Q: What does r2SCAN meta-GGA give for monoclinic ZrNiCu<sub>2</sub> [P2<sub>1</sub>/c, No. 14]?
A: The volume of the conventional unit cell is 880.6 Å³ and the number of formula units Z is 16.

Q: What does r2SCAN meta-GGA give for rhombohedral InAl<sub>3</sub>AsBi<sub>3</sub> [R3m, No. 160]?
A: The unit cell volume (hexagonal axes, 24 atoms) is 748.8 Å³.

Task: estimate the r2SCAN meta-GGA result for Y3Si6N11 [P4bm].
Answer: unit cell volume 475.2 Å³ and number of formula units Z 2

Q: What does DFT (PBE) give for α-LiBO<sub>2</sub>?
A: The conventional cell volume (16 atoms) is 158.1 Å³.

Q: What does r2SCAN+rVV10 give for tetragonal Pb<sub>4</sub>SnTe<sub>5</sub> [I4/mmm, No. 139]?
A: The cell volume is 675.2 Å³, the number of formula units Z is 2 and the volume per atom is 33.76 Å³.

Task: estimate the r2SCAN+D4 result for orthorhombic BOF [Pmn2<sub>1</sub>, No. 31].
Answer: unit cell volume 52.32 Å³ and number of atoms in the cell 6

Q: What does DFT (PBEsol) give for Sr2AlNbO6 [P4/mmm]?
A: The unit cell volume (Z = 1) is 119.4 Å³.

Task: estimate the r2SCAN meta-GGA result for Dy6Mn23 [Fm-3m].
Answer: cell volume 2057 Å³ and number of atoms in the cell 116